First-principles data

Calculations on Rb₂SeCl₄I₂ [I4/mmm] with r²SCAN (remark: doubtful) yield a reciprocal of the direction-averaged inverse hole effective mass of 1.786 m0. Calculations on C₁₀H₈N₂S₂ [P2₁/c] (under 2 GPa) with rVV10 yield a reciprocal of the direction-averaged inverse hole effective mass of 1.081 m0. With PBEsol+U, we obtain for Ca₄ZnO₅ [I4] a reciprocal of the direction-averaged inverse hole effective mass of 0.903 m0. Calculations on ZrSi5C6 [R3] with LAK yield a reciprocal of the direction-averaged inverse hole effective mass of 1.028 m0. With OFR2, we obtain for NaTaF₆ [R-3m] (remark: doubtful) a reciprocal of the direction-averaged inverse hole effective mass of 5.608 m0. Calculations on Li₂LaInTe₄ [P2/m] with r²SCAN+D3(BJ) yield a reciprocal of the direction-averaged inverse hole effective mass of 0.503 m0. Calculations on ZrMoO₄ [I4₁/amd] with PBEsol yield a reciprocal of the direction-averaged inverse hole effective mass of 1.957 m0, a G_VRH of 128.2 GPa, an E_VRH of 332.5 GPa, a C11 of 552.2 GPa, a C12 of 126.8 GPa and a C13 of 137.1 GPa. With HISS, we obtain for K₂CaCdBiSb [I2₁2₁2₁] (remark: doubtful) a reciprocal of the direction-averaged inverse hole effective mass of 0.312 m0. Calculations on Be2CdZn2Te5 [I-4m2] with r²SCAN yield a reciprocal of the direction-averaged inverse hole effective mass of 0.298 m0. Calculations on NaH2I [P21/m] with PBEsol+D3(BJ) (remark: doubtful) yield a reciprocal of the direction-averaged inverse hole effective mass of 1.155 m0. With optPBE-vdW, we obtain for Sc₂In₂SeS₅ [Cm] a reciprocal of the direction-averaged inverse hole effective mass of 0.622 m0. Calculations on BePb₃STe₃ [R3m] with mBJ yield a reciprocal of the direction-averaged inverse hole effective mass of 0.423 m0. Calculations on Zn2Hf2S5O [P1] with PBEsol yield a reciprocal of the direction-averaged inverse hole effective mass of 0.728 m0, a G_VRH of 32.80 GPa, an E_VRH of 83.59 GPa, a maximum zone-centre phonon frequency ω_max of the modelled cell of 678.8 cm-1, an enthalpy of mixing ΔH_mix from the R3c end members ZnHfO₃ and ZnHfS₃ of -11.77 meV per atom and an isotropic Poisson ratio (VRH) of 0.274. Calculations on CaMgSi [F-43m] with PBEsol+D3(BJ)+SOC yield a reciprocal of the direction-averaged inverse hole effective mass of 1.082 m0. Calculations on GeS₂ [P4₂/nmc] with r²SCAN yield a reciprocal of the direction-averaged inverse hole effective mass of 1.075 m0. With PBEsol, we obtain for Ba₂Mg₂Sb₃ [C2/m] (ε = +1% along [001], all other strain components zero) (remark: doubtful: the gap is so narrow that the bands may be inverted) a reciprocal of the direction-averaged inverse hole effective mass of 0.384 m0. With PBEsol, we obtain for TaO₂ [I4₁/a] (+4.5% shear, axes [110] and [001]) a reciprocal of the direction-averaged inverse hole effective mass of 1.704 m0, a ΔE vs. the undeformed cell of 6.908 meV per atom and a shear stress σs of 4.219 GPa. With r²SCAN+rVV10, we obtain for SrClI [C2/m] (at the lattice parameters of CaClI) a reciprocal of the direction-averaged inverse hole effective mass of 1.026 m0. Calculations on Sn3PbO6 [R3] with PBEsol yield a reciprocal of the direction-averaged inverse hole effective mass of 0.943 m0, a G_VRH of 13.55 GPa, an E_VRH of 34.81 GPa, a maximum zone-centre phonon frequency ω_max of the modelled cell of 583.8 cm-1 and an isotropic Poisson ratio (VRH) of 0.284. With PBEsol+D3(BJ), we obtain for C₆H₄ClN₃ [P-1] (remark: doubtful) a reciprocal of the direction-averaged inverse hole effective mass of 4.292 m0. With PBEsol, we obtain for SnSiGeO₆ [P1] (remark: doubtful) a reciprocal of the direction-averaged inverse hole effective mass of 3.977 m0. With PBEsol, we obtain for a freestanding sheet of InGa₂TeSe₂ (+2% in-plane uniaxial strain perpendicular to the shortest lattice vector) a reciprocal of the direction-averaged inverse hole effective mass of 0.222 m0, a ΔE vs. the undeformed cell of 2.157 meV per atom and a uniaxial stress (tension positive) of 1.100 N/m. With r²SCAN, we obtain for LiAuS [Cmcm] (remark: doubtful: it relaxed to a cell whose proportions differ from the given one's by over 8%) a reciprocal of the direction-averaged inverse hole effective mass of 1.042 m0, a G_VRH of 9.19 GPa, an E_VRH of 24.59 GPa, an isotropic Poisson ratio (VRH) of 0.338 and an aggregate compressional wave velocity VP of 2.424 km s⁻¹. With mTASK, we obtain for RbAuS₂ [P4/mbm] (remark: doubtful) a reciprocal of the direction-averaged inverse hole effective mass of 1.129 m0. With r²SCAN+D3(BJ), we obtain for RbKCaSnO4 [P2/m] (remark: doubtful) a reciprocal of the direction-averaged inverse hole effective mass of 1.426 m0. Calculations on Pb₄GeTe₅ [I4/mmm] with PBEsol (remark: doubtful) yield a reciprocal of the direction-averaged inverse hole effective mass of 0.090 m0. With BLYP, we obtain for ZnSc₂O₄ spinel a reciprocal of the direction-averaged inverse hole effective mass of 0.988 m0. With TASK, we obtain for ordered Sr₀.₅Ca₀.₅Se₃ [P-4] a reciprocal of the direction-averaged inverse hole effective mass of 1.214 m0. Calculations on ZrP₂O₆H₂ [P-3m1] with HSE06+D3 (remark: doubtful) yield a reciprocal of the direction-averaged inverse hole effective mass of 1.854 m0. Calculations on Pb2SnMgTe4 [R-3m] with r²SCAN yield a reciprocal of the direction-averaged inverse hole effective mass of 0.137 m0. With SCAN+rVV10, we obtain for SnZnO₂ [P6₃mc] a reciprocal of the direction-averaged inverse hole effective mass of 0.815 m0. With vdW-DF-cx, we obtain for C₄H₉Cl₂F₃O₃PTeSb [P2₁/c] a reciprocal of the direction-averaged inverse hole effective mass of 3.799 m0.